Within r²SCAN+rVV10, (NH$_4$)$_2$Cu$_2$P$_6$O$_{18}$·8H$_2$O [P$\bar{1}$, #2] is found to have a unit cell volume (Z = 1) of 543.6 Å³ and a volume per atom of 9.060 Å³. fcc titanium was studied in EAM (force field), where its unit cell volume (4 atoms) equals 71.69 Å³. ordered Mg$_{0.5}$Zn$_{0.5}$Te [Pnma, #62] was studied in PET-OMat-S (machine-learned potential), where its unit cell volume equals 597.7 Å³ and its number of atoms in the cell equals 16. Within r²SCAN, Lu$_3$CuAu$_2$In$_3$ [P$\bar{6}$2m, #189] is found to have a unit cell volume (9 atoms) of 189.0 Å³ and a volume per atom of 21.00 Å³.